Simulation summary

- Ra2CaC6O6N6 (R-3): DFT-r2SCAN Bader volume averaged over Ra sites 28.3 Å3, Bader volume averaged over Ca sites 12.0 Å3, Bader volume averaged over C sites 4.2 Å3, Bader volume averaged over O sites 15.0 Å3, Bader volume averaged over N sites 14.2 Å3
- AgAlP2O7 (P21/c): DFT-r2SCAN Bader volume averaged over Ag sites 18.4 Å3, Bader volume averaged over Al sites 3.2 Å3, Bader volume averaged over P sites 2.7 Å3, Bader volume averaged over O sites 13.6 Å3
- NbSeI3 (C2/c): r²SCAN+rVV10 Bader volume averaged over Nb sites 14.2 Å3, Bader volume averaged over Se sites 27.8 Å3, Bader volume averaged over I sites 42.3 Å3
- BaZn(CO3)2 (R-3): DFT-r2SCAN Bader volume averaged over Ba sites 23.9 Å3, Bader volume averaged over Zn sites 8.6 Å3, Bader volume averaged over C sites 3.4 Å3, Bader volume averaged over O sites 14.1 Å3
- Co2Rh3Ir4 (C2/m): DFT-r2SCAN Bader volume averaged over Co sites 10.4 Å3, Bader volume averaged over Rh sites 13.7 Å3, Bader volume averaged over Ir sites 15.0 Å3
- CaZr2S4 (Cmcm): DFT-r2SCAN Bader volume averaged over Ca sites 13.2 Å3, Bader volume averaged over Zr sites 13.4 Å3, Bader volume averaged over S sites 26.4 Å3
- FrCo2F6 (Imma): r²SCAN+U Bader volume averaged over Fr sites 40.4 Å3, Bader volume averaged over Co sites 8.1 Å3, Bader volume averaged over F sites 14.1 Å3
- Zn2AsPO7 (Cm): DFT-r2SCAN Bader volume averaged over Zn sites 9.5 Å3, Bader volume averaged over As sites 7.1 Å3, Bader volume averaged over P sites 2.7 Å3, Bader volume averaged over O sites 13.8 Å3
- LaSn2Te4 (Cmcm): r²SCAN+rVV10 Bader volume averaged over La sites 24.4 Å3, Bader volume averaged over Sn sites 23.7 Å3, Bader volume averaged over Te sites 40.1 Å3
- Cs3MgMn2Cl9 (R3m): r²SCAN+U+rVV10 Bader volume averaged over Cs sites 36.1 Å3, Bader volume averaged over Mg sites 5.5 Å3, Bader volume averaged over Mn sites 11.0 Å3, Bader volume averaged over Cl sites 30.2 Å3
- KCaBiF6 (P-6): DFT-r2SCAN Bader volume averaged over K sites 17.2 Å3, Bader volume averaged over Ca sites 11.6 Å3, Bader volume averaged over Bi sites 15.2 Å3, Bader volume averaged over F sites 13.4 Å3
- Mg5IrAu (P4/mmm): DFT-r2SCAN Bader volume averaged over Mg sites 6.9 Å3, Bader volume averaged over Ir sites 54.3 Å3, Bader volume averaged over Au sites 44.8 Å3
- Au3In2 (P-3m1): DFT-r2SCAN Bader volume averaged over Au sites 22.6 Å3, Bader volume averaged over In sites 19.1 Å3
- Rb2AcBiSe4 (P2/m): r²SCAN+rVV10 Bader volume averaged over Rb sites 29.2 Å3, Bader volume averaged over Bi sites 25.0 Å3, Bader volume averaged over Ac sites 25.8 Å3, Bader volume averaged over Se sites 40.3 Å3
- NaTiCl2F2 (C2/c): r²SCAN+U Bader volume averaged over Na sites 8.9 Å3, Bader volume averaged over Ti sites 9.2 Å3, Bader volume averaged over Cl sites 30.8 Å3, Bader volume averaged over F sites 16.6 Å3
- VOF2 (vanadium oxydifluoride) (Cc): r²SCAN+U Bader volume averaged over V sites 7.1 Å3, Bader volume averaged over O sites 15.2 Å3, Bader volume averaged over F sites 13.7 Å3
- CaZnAl (R-3m): DFT-r2SCAN Bader volume averaged over Ca sites 14.5 Å3, Bader volume averaged over Zn sites 23.2 Å3, Bader volume averaged over Al sites 23.2 Å3
- Ba5Bi2O10 (Cc): DFT-r2SCAN Bader volume averaged over Ba sites 25.2 Å3, Bader volume averaged over Bi sites 12.7 Å3, Bader volume averaged over O sites 16.2 Å3
- MgPd5Te (P4/mmm): DFT-r2SCAN Bader volume averaged over Mg sites 5.5 Å3, Bader volume averaged over Pd sites 18.6 Å3, Bader volume averaged over Te sites 20.2 Å3
- Y3PdPt2In3 (P-62m): DFT-r2SCAN Bader volume averaged over Y sites 15.4 Å3, Bader volume averaged over Pd sites 22.5 Å3, Bader volume averaged over Pt sites 29.1 Å3, Bader volume averaged over In sites 22.6 Å3
- Ca2RhCu3Ge4 (P-4m2): DFT-r2SCAN Bader volume averaged over Ca sites 13.5 Å3, Bader volume averaged over Rh sites 20.5 Å3, Bader volume averaged over Cu sites 15.6 Å3, Bader volume averaged over Ge sites 19.9 Å3
- La2ScNi2 (P4/mbm): DFT-r2SCAN Bader volume averaged over La sites 24.2 Å3, Bader volume averaged over Sc sites 18.9 Å3, Bader volume averaged over Ni sites 22.9 Å3
- ZrPd6Au (P4/mmm): DFT-r2SCAN Bader volume averaged over Zr sites 12.3 Å3, Bader volume averaged over Pd sites 16.1 Å3, Bader volume averaged over Au sites 17.6 Å3
- Bi2ScCrO6 (P21/c): r²SCAN+U Bader volume averaged over Bi sites 16.8 Å3, Bader volume averaged over Sc sites 8.1 Å3, Bader volume averaged over Cr sites 7.7 Å3, Bader volume averaged over O sites 12.4 Å3